## C16H10CdCl2N10S2 (P-1, triclinic)
r2SCAN+rVV10 results
elastic constant (C44): 5.4 GPa
elastic constant (C55): 9.0 GPa
elastic constant (C66): 8.4 GPa
elastic constant (C14): 0.0 GPa
elastic constant (C15): -2.5 GPa
elastic constant (C16): 3.7 GPa

## LaNiPdSbAs (P4/nmm, tetragonal)
r2SCAN meta-GGA results
states at the Fermi level: 0.39 per eV per atom

## InAl7N8 (Cm, monoclinic)
GW (G₀W₀@r2SCAN) results
quasiparticle weight at valence top: 0.79
quasiparticle weight at conduction bottom: 0.83
computed band gap with spin-orbit coupling: 5.11 eV

## BeAlB (F-43m, cubic)
HSE06 hybrid DFT results
computed band gap: 0.24 eV